DFT results

Compound & Space group & Functional & Result \\
\hline
Tl3Pu2TiSe6 & C2/m & r2SCAN+rVV10 & number of electrons in occupied 6s states per Tl atom 1.9; VBM-referenced center of mass of the occupied Tl 6s partial DOS -5.19 eV; number of electrons in occupied 6p states per Tl atom 0.9; number of electrons in occupied 6d states per Pu atom 2.0; number of electrons in occupied 5f states per Pu atom 5.4; VBM-referenced center of mass of the occupied Pu 5f partial DOS -0.84 eV \\
TiMn6Al5 & Immm & r²SCAN & number of electrons in occupied 3d states per Ti atom 3.0; E$_F$-referenced center of mass of the occupied Ti 3d partial DOS -1.82 eV; number of electrons in occupied 3d states per Mn atom 5.8; E$_F$-referenced center of mass of the occupied Mn 3d partial DOS -2.87 eV; number of electrons in occupied 3p states per Al atom 2.6; E$_F$-referenced center of mass of the occupied Al 3p partial DOS -3.74 eV \\
Y3PtGa5 & P-62m & r²SCAN & number of electrons in occupied 4d states per Y atom 2.1; E$_F$-referenced center of mass of the occupied Y 4d partial DOS -2.52 eV; number of electrons in occupied 5d states per Pt atom 8.9; E$_F$-referenced center of mass of the occupied Pt 5d partial DOS -3.95 eV; number of electrons in occupied 4s states per Ga atom 1.0; E$_F$-referenced center of mass of the occupied Ga 4s partial DOS -6.91 eV \\
tetragonal RhRu$_2$U & No. 123 & r²SCAN & number of electrons in occupied 6d states per U atom 3.2; E$_F$-referenced center of mass of the occupied U 6d partial DOS -3.27 eV; number of electrons in occupied 5f states per U atom 2.8; E$_F$-referenced center of mass of the occupied U 5f partial DOS -1.71 eV; number of electrons in occupied 4d states per Ru atom 7.1; E$_F$-referenced center of mass of the occupied Ru 4d partial DOS -2.59 eV \\
K2CeCdO4 & P2/m & r²SCAN & number of electrons in occupied 3p states per K atom 6.0; VBM-referenced center of mass of the occupied K 3p partial DOS -12.41 eV; number of electrons in occupied 5d states per Ce atom 1.5; VBM-referenced center of mass of the occupied Ce 5d partial DOS -2.32 eV; number of electrons in occupied 4f states per Ce atom 0.9; VBM-referenced center of mass of the occupied Ce 4f partial DOS -0.92 eV \\
orthorhombic MnLaBaO$_4$ & No. 62 & r2SCAN+U & number of electrons in occupied 3d states per Mn atom 5.0; VBM-referenced center of mass of the occupied Mn 3d partial DOS -3.57 eV; number of electrons in occupied 2p states per O atom 5.0; VBM-referenced center of mass of the occupied O 2p partial DOS -2.51 eV \\
tetragonal Rb$_4$SiTe$_4$ & No. 137 & r2SCAN+rVV10 & number of electrons in occupied 4p states per Rb atom 6.0; VBM-referenced center of mass of the occupied Rb 4p partial DOS -10.89 eV; number of electrons in occupied 3p states per Si atom 2.5; number of electrons in occupied 5s states per Te atom 1.8; VBM-referenced center of mass of the occupied Te 5s partial DOS -9.81 eV; number of electrons in occupied 5p states per Te atom 4.9 \\
orthorhombic ScCeSi$_3$ & No. 63 & r²SCAN & number of electrons in occupied 3p states per Si atom 2.9; E$_F$-referenced center of mass of the occupied Si 3p partial DOS -3.73 eV \\
triclinic C$_{12}$H$_{22}$O$_6$Zn & No. 2 & r2SCAN+rVV10 & number of electrons in occupied 3d states per Zn atom 10; VBM-referenced center of mass of the occupied Zn 3d partial DOS -3.96 eV; number of electrons in occupied 1s states per H atom 0.6; VBM-referenced center of mass of the occupied H 1s partial DOS -5.21 eV; number of electrons in occupied 2p states per C atom 2.8; VBM-referenced center of mass of the occupied C 2p partial DOS -4.99 eV \\
ScIr2Ga & P4/mmm & r²SCAN & number of electrons in occupied 3d states per Sc atom 1.9; E$_F$-referenced center of mass of the occupied Sc 3d partial DOS -3.30 eV; number of electrons in occupied 5d states per Ir atom 8.1; E$_F$-referenced center of mass of the occupied Ir 5d partial DOS -3.42 eV; number of electrons in occupied 4s states per Ga atom 1.1; E$_F$-referenced center of mass of the occupied Ga 4s partial DOS -8.38 eV \\
monoclinic VTa$_3$O$_8$ & No. 8 & r2SCAN+U & number of electrons in occupied 5d states per Ta atom 2.5; E$_F$-referenced center of mass of the occupied Ta 5d partial DOS -6.87 eV; number of electrons in occupied 3d states per V atom 3.4; E$_F$-referenced center of mass of the occupied V 3d partial DOS -1.86 eV; number of electrons in occupied 2p states per O atom 4.9; E$_F$-referenced center of mass of the occupied O 2p partial DOS -6.29 eV \\
tetragonal Co$_2$MgY$_3$ & No. 123 & r²SCAN & number of electrons in occupied 4d states per Y atom 2.4; E$_F$-referenced center of mass of the occupied Y 4d partial DOS -1.56 eV; number of electrons in occupied 3d states per Co atom 7.8; E$_F$-referenced center of mass of the occupied Co 3d partial DOS -1.79 eV \\